DFT results

trigonal LiY2NCl2 (P-3m1); r2SCAN+D4; volume of the unit cell (Z = 1): 104.8 Å³
LaAuZn3 (Cmcm); r²SCAN; volume of the unit cell: 399.4 Å³; number of atoms in the cell: 20
Co3Cd4Sn3 (Im-3m); r²SCAN; volume of the unit cell: 777.6 Å³; number of atoms in the cell: 40
InSn (P-1); DFT-LDA; volume of the unit cell (2 atoms): 50.81 Å³
monoclinic Li2CdSiSe2STe (Cm); GGA-PBEsol; volume of the unit cell (Z = 2): 381.4 Å³
In3SbSe3 (R3m); optB86b-vdW; volume of the unit cell (hexagonal axes): 603.3 Å³; number of formula units Z: 3; volume per atom: 28.73 Å³
monoclinic PbCuAs2O7 (P21/c); r2SCAN+U; volume of the unit cell (Z = 4): 612.5 Å³
KNaCdSnS4 (I-4); r²SCAN; volume of the unit cell (Z = 2): 428.4 Å³; volume per atom: 26.77 Å³